MgNiO2 in P4/mmm was studied in r²SCAN+U, where its isochoric specific heat at 298 K equals 0.666 J/(g K).

SnInRh2 in #123 was studied in DFT (r2SCAN), where its mean Bader basin volume (Rh) equals 17.8 Å³, its mean Bader basin volume (In) equals 14.8 Å³ and its mean Bader basin volume (Sn) equals 16.3 Å³.

Within DFT (r2SCAN), LaGe in #62 is found to have a computed band gap of 0.00 eV. Experiment gives LaGe (Pnma) a band gap of 0 eV (metallic, no gap).

ZnAuZr in #194 was studied in hybrid DFT (HSE06), where its energy of formation equals -0.50 eV per atom.

ZnKP in #194 was studied in r²SCAN+rVV10, where its net moment equals 0.00 μB per atom.

Within hybrid DFT (HSE06), the tungsten–zinc complex (WIn–ZnIn) in bixbyite In2O3 (remark: the host may rearrange around Zn_In(+1)) is found to have a binding energy (positive if they attract) (Fermi level at the host's own trapped hole's level) of 0.27 eV.

Within DFT (r2SCAN), Ga2AuPt3Mg4 in #5 is found to have a lattice constant a of 8.867 Å, a lattice constant b of 5.481 Å, a lattice constant c of 8.275 Å, a density of 9.543 g/cm³, a mean distance to the nearest neighbour of 2.601 Å and a β of the conventional cell of 118.2 °.

antifluorite Rb2S in #225 was studied in r²SCAN+rVV10 and r²SCAN, where its strongest infrared line equals 155 cm-1, its strongest infrared line's intensity equals 430 km/mol, its total infrared intensity equals 430 km/mol and its highest polar longitudinal frequency equals 212 cm-1.

Hole-type charge carriers in La2O2Se in #164 was studied in r²SCAN + SOC, where its highest power factor over relaxation time (300 K) equals 5.4 ×10¹⁰ W/(m K² s), its highest power factor over relaxation time (600 K) equals 14 ×10¹⁰ W/(m K² s) and its highest power factor over relaxation time (900 K) equals 27 ×10¹⁰ W/(m K² s).

the Ta2C(0001)/CuGaSe2(101) interface was studied in r²SCAN+rVV10 (remark: this method failed a lab check: work of separation), where its work of separation equals 2.74 J/m².

Zr2W2N3 in C2/m (-0.8% uniaxial strain along [100]) was studied in DFT (r2SCAN), where its volume equals 12.3 Å³ per atom.

WZrSi2 in Imm2 was studied in SevenNet-l3i5 (machine-learned potential), where its energy of formation equals -0.32 eV per atom.